First-principles data

crystal, space group, method, result
hafnium titanium niobium hydride Hf2Ti2Nb3H, #119, r²SCAN, volume of the conventional unit cell 271.0 Å³; number of atoms in the cell 16
Ag4Ge2S4TeSe, Cm, r²SCAN, cell volume 584.2 Å³; number of formula units Z 2